compound & symmetry & functional & result \\
\hline
Cd5Se2Te3 & Cm, #8 & r2SCAN & unit cell volume 651.5 Å³; number of formula units Z 2 \\
Li4MnCo3O8 & C2/m, #12 & PBE & unit cell volume (Z = 2) 270.2 Å³; volume per atom 8.442 Å³ \\
HfTiNbPd & P4mm & PBEsol & unit cell volume (Z = 1) 68.70 Å³; volume per atom 17.18 Å³ \\
MgLaNi2As2 & P-3m1 & LDA & unit cell volume (6 atoms) 99.28 Å³ \\